First-principles data

[optB88-vdW] AgAlMo₂O₈ (space group P2/c): unit-cell volume = 279.6 Å³, number of atoms in the cell = 24